## AlW2Ti [Imm2]
HSEsol results
calculated VBM–CBM gap: 0.0 eV

## PdAcCsO3 [C2/m]
r²SCAN results
calculated VBM–CBM gap: 0.5 eV